Computed values

Compound; Symmetry; Method; Result
CaGeN; C2/m, #12; r2SCAN; "cell volume 206.9 Å³; number of formula units Z 4"
Ga2CuSe3Br; Cm, #8; r2SCAN+rVV10; "cell volume 336.8 Å³; number of formula units Z 2; volume per atom 24.06 Å³"
CsLuCl4; P2/c; r2SCAN+rVV10; "cell volume 412.7 Å³; number of atoms in the cell 12"
dysprosium orthoborate; P2_12_12_1, #19; PBE; cell volume (Z = 4) 208.6 Å³